Computed values

Crystal  Symmetry  Theory  Absorption of a small sphere in water (400 to 700 nm) [μm²/μm³]  Absorption of a small sphere in water (700 to 1350 nm) [μm²/μm³]
Ga$_2$Au$_2$Cu  #36  r2SCAN  13  3.1